First-principles data

r2SCAN+rVV10 gives Bi2Pt2AuTe4 in P-3m1, No. 164 a volume of the conventional unit cell of 231.2 Å³ and a number of atoms in the cell of 9. DFT-r2SCAN gives Y4ON3 in Pm-3m, No. 221 a volume of the conventional unit cell (8 atoms) of 115.1 Å³. EAM (force field) predicts that NiCu in C2/m, No. 12 has a volume of the conventional unit cell (8 atoms) of 90.68 Å³. DFT-r2SCAN predicts that Cs3Bi4 in Immm, No. 71 has a volume of the conventional unit cell (Z = 2) of 723.9 Å³ and a volume per atom of 51.71 Å³. DFT-r2SCAN predicts that Y2Rh2In in P4/mbm, No. 127 has a volume of the conventional unit cell of 210.8 Å³ and a number of formula units Z of 2. rev-vdW-DF2 predicts that B2 WMo has a volume of the conventional unit cell of 31.39 Å³ and a number of formula units Z of 1. DFT-HSE06 gives lead nickelate in Pnma, No. 62 a volume of the conventional unit cell of 224.6 Å³ and a number of formula units Z of 4. r2SCAN+rVV10 predicts that RbScGeS4 in P21/m has a volume of the conventional unit cell (14 atoms) of 344.4 Å³. DFT-r2SCAN predicts that LiPt2Al in P4/mmm has a volume of the conventional unit cell of 160.3 Å³ and a number of formula units Z of 3. PET-OMat-S (machine-learned potential) predicts that In3WO3F3 in R3, No. 146 has a volume of the conventional unit cell (hexagonal axes) of 558.5 Å³, a number of atoms in the cell of 30 and a volume per atom of 18.62 Å³. DFT-r2SCAN predicts that La2C2Cl in C2/c, No. 15 has a volume of the conventional unit cell (20 atoms) of 421.6 Å³. BLYP gives TiSiC2 in P-4m2, No. 115 a volume of the conventional unit cell of 48.91 Å³, a number of formula units Z of 1 and a volume per atom of 12.23 Å³. r2SCAN+rVV10 gives InGaHfS5 in R3m, No. 160 a volume of the conventional unit cell (hexagonal axes) of 535.7 Å³, a number of formula units Z of 3 and a volume per atom of 22.32 Å³. PET-MAD-S 1.6 (machine-learned potential) gives SiGe in P63/mmc, No. 194 a volume of the conventional unit cell (4 atoms) of 70.96 Å³. r2SCAN+U predicts that Sr3Co2O6 in C2 has a volume of the conventional unit cell (66 atoms) of 883.7 Å³. DFT-PBEsol predicts that In2AlSb3 in P3m1, No. 156 has a volume of the conventional unit cell of 392.3 Å³, a number of formula units Z of 2 and a volume per atom of 32.69 Å³. DFT-PBEsol gives Ag2Sn3Pb in Pn-3m, No. 224 a volume of the conventional unit cell (Z = 2) of 306.3 Å³. MACE-MPA-0 (machine-learned potential) gives HfZr3Se8 in P-4m2 a volume of the conventional unit cell (12 atoms) of 291.0 Å³. DFT-r2SCAN predicts that MgRu2Sb in Fm-3m, No. 225 has a volume of the conventional unit cell (16 atoms) of 244.3 Å³ and a volume per atom of 15.27 Å³. DFT-PBEsol gives Al2Ga3NP4 in C2 a volume of the conventional unit cell of 358.1 Å³ and a number of formula units Z of 2. DFT-r2SCAN gives ZrRu2O5 in Cmcm, No. 63 a volume of the conventional unit cell (Z = 4) of 397.1 Å³ and a volume per atom of 12.41 Å³. PBE+D3(BJ) gives SbNbBi2F2 in P-6m2, No. 187 a volume of the conventional unit cell (6 atoms) of 122.9 Å³. DFT-r2SCAN predicts that tungsten(VI) oxide in R3, No. 146 has a volume of the conventional unit cell (hexagonal axes, 48 atoms) of 648.0 Å³. r2SCAN+U gives Ba2CaCuMo2F14 in C2/c, No. 15 a volume of the conventional unit cell of 1154 Å³, a number of atoms in the cell of 80 and a volume per atom of 14.43 Å³. r2SCANh gives silver(I) nitrate in R3m, No. 160 a volume of the conventional unit cell (hexagonal axes, Z = 3) of 183.5 Å³. DFT-r2SCAN gives Ti3Mn2In in P4/mmm a volume of the conventional unit cell (Z = 1) of 90.18 Å³ and a volume per atom of 15.03 Å³. DFT-PBEsol predicts that MgZrPdAg in F-43m, No. 216 has a volume of the conventional unit cell (16 atoms) of 283.6 Å³. DFT-r2SCAN gives CeMgPd2As2 in P-3m1 a volume of the conventional unit cell (Z = 1) of 113.0 Å³. PBE+U predicts that CaMn2F10 in C2 has a volume of the conventional unit cell (26 atoms) of 396.5 Å³ and a volume per atom of 15.25 Å³. DFT-PBEsol gives MgSc3Pt2 in P4/mmm, No. 123 a volume of the conventional unit cell (6 atoms) of 112.7 Å³. DFT-r2SCAN gives rhodium sesquisulfide in R-3, No. 148 a volume of the conventional unit cell (hexagonal axes, Z = 6) of 521.1 Å³. DFT (LDA) gives lanthanum yttrium sulfide in P3m1, No. 156 a volume of the conventional unit cell of 117.6 Å³ and a number of atoms in the cell of 5.